Calculated properties

SbSnV (Fddd) was studied in GGA-PBE, where its total spin moment equals 0.00 μB per formula unit.
CuZn$_7$ (Fm$\bar{3}$m) was studied in r²SCAN, where its total spin moment equals 0.00 μB per formula unit.
Within r²SCAN+SOC, CrIr$_3$ (Pm$\bar{3}$m) is found to have a total spin moment of 1.37 μB per formula unit.
O3-CrLiO$_2$ was studied in GGA-PBE, where its total spin moment equals 0.00 μB per formula unit.
Within r²SCAN, Ba2Zr2Al7 (P-3m1) is found to have a total spin moment of 0.00 μB per formula unit.
Within r²SCAN, NaLi2PdCl6 (P1) is found to have a total spin moment of 1.0 μB per formula unit.
Within r²SCAN+U, AlB$_2$FeO$_6$ (R$\bar{3}$) is found to have a total spin moment of 0.00 μB per formula unit.
Within r²SCANh, Lu$_5$O$_{54}$Pb$_2$Ta$_{17}$ (P1) is found to have a total spin moment of 0.00 μB per formula unit.
Ca$_5$Ir$_3$N$_{10}$Sr$_2$ (P4mm) was studied in r²SCAN, where its total spin moment equals 0.99 μB per formula unit.
KNa5Bi2 (R-3m) was studied in r²SCAN+rVV10, where its total spin moment equals 0.00 μB per formula unit.
Co$_2$FeIn (P4/mmm) was studied in LDA (VWN) (remark: another spin order may be lower), where its total spin moment equals 4.99 μB per formula unit.
Au$_3$In$_2$Ti (P4/mmm) was studied in AM05 (remark: another spin order may be lower), where its total spin moment equals 0.75 μB per formula unit.